Simulation summary

r²SCAN predicts that glassy Mg<sub>0.7</sub>Cu<sub>0.21</sub>Au<sub>0.09</sub> (remark: a learned potential made the glass; this method failed its lab check) has a κ<sub>tot</sub>(300 K) of 11.2 W/mK, an electronic thermal conductivity κ<sub>e</sub> at T = 300 K of 10.7 W/mK and a κ<sub>L</sub>(300 K) of 0.48 W/mK. r²SCAN predicts that amorphous Ni57.5Nb42.5 (remark: a learned potential made the glass; this method failed its lab check) has a κ<sub>tot</sub>(300 K) of 5.76 W/mK, an electronic thermal conductivity κ<sub>e</sub> at T = 300 K of 4.94 W/mK and a κ<sub>L</sub>(300 K) of 0.82 W/mK.